LaHfZn$_{17}$ (space group R3m, rhombohedral) | DFT (r2SCAN) | zz component of the La electric-field-gradient tensor in its principal axis system -0.62 ×10²¹ V/m² | η$_Q$(La) 0.00 | La NQCC (absolute value) 3.10 MHz | highest pure quadrupole resonance frequency of lanthanum 0.665 MHz | zz component of the Hf electric-field-gradient tensor in its principal axis system -2.54 ×10²¹ V/m² | η$_Q$(Hf) 0.00
WMoSe$_3$S (space group P-6m2, hexagonal) | r2SCAN+rVV10 | ab-plane hole mass 0.79 m₀ | m*$_h$,∥c 1.3 m₀
CoRh4CuGa2 (space group P4/mmm) | DFT (r2SCAN) | zz component of the Co electric-field-gradient tensor in its principal axis system -14.2 ×10²¹ V/m² | η$_Q$(Co) 0.00 | Co NQCC (absolute value) 144 MHz | highest pure quadrupole resonance frequency of cobalt 30.8 MHz | zz component of the Rh electric-field-gradient tensor in its principal axis system 1.54 ×10²¹ V/m² | η$_Q$(Rh) 0.47
NiAsS (space group P213) | DFT (r2SCAN) | net magnetization 0.046 T | degree of spin polarisation at the Fermi energy -40 %
YZrGa$_3$ (space group Cmcm, orthorhombic) | DFT (r2SCAN) | ⟨V$_{Bader}$⟩(Y) 16.3 Å3 | ⟨V$_{Bader}$⟩(Zr) 17.3 Å3 | ⟨V$_{Bader}$⟩(Ga) 22.3 Å3
UPtIn (space group P-62m) | DFT (r2SCAN) | average net Bader charge per U atom 1.52 e | average net Bader charge per Pt atom -1.68 e | average net Bader charge per In atom 0.16 e
MnPd$_7$Sb$_2$Te$_2$ (space group I4/mmm, tetragonal) | DFT (r2SCAN) | net magnetic moment μ 0.36 Bohr magnetons per atom
AgFe3(SO4)2(OH)6 (space group R-3m) | r2SCAN+U | second-order elastic constant C$_{11}$ 145 GPa | second-order elastic constant C$_{12}$ 45.9 GPa | second-order elastic constant C$_{13}$ 37.5 GPa | second-order elastic constant C$_{33}$ 79.0 GPa | second-order elastic constant C$_{44}$ 35.3 GPa | second-order elastic constant C$_{14}$ 1.4 GPa
Ca2LaNbO6 (space group Pc) | DFT (r2SCAN) | average net Bader charge per Ca atom 1.59 e | average net Bader charge per La atom 2.14 e | average net Bader charge per Nb atom 2.85 e | average net Bader charge per O atom -1.36 e
TbDyCu$_2$O$_2$Se$_2$ (space group P4mm, tetragonal) | hybrid DFT (HSE06) (remark: 4f levels left out) | calculated bandgap 2.41 eV
Na2Ag2PuTe4 (space group C2/m) | r2SCAN+rVV10 | density of states at the Fermi level with spin-orbit coupling 0.39 per eV per atom
Y$_2$Pt$_4$AlSn$_3$ (space group P-4m2, tetragonal) | DFT (r2SCAN) | number of electrons in occupied 4d states per Y atom 2.0 | yttrium 4d band centre (filled states only, Fermi level at zero) -2.40 eV | number of electrons in occupied 5d states per Pt atom 9.1 | platinum 5d band centre (filled states only, Fermi level at zero) -3.74 eV | number of electrons in occupied 3p states per Al atom 2.2 | aluminum 3p band centre (filled states only, Fermi level at zero) -3.59 eV
HfCo2Ga (space group Fm-3m) | PET-OMat-S (machine-learned potential) | lowest zone-centre optic mode frequency (negative when imaginary) 181.8 cm^-1
GeSb2Te4 (space group R3m) | hybrid DFT (HSE06) | calculated lowest direct bandgap 0.43 eV | calculated band gap in the presence of spin-orbit coupling 0.00 eV
Ca$_3$Cu$_4$WO$_8$ (space group R-3m, rhombohedral) | hybrid DFT (HSE06) | average volume per atom 14.5 Å^3/atom
Ba3Sc2O5Cl2 (space group I4/mmm) | hybrid DFT (HSE06) | net magnetic moment μ 0.00 Bohr magnetons per atom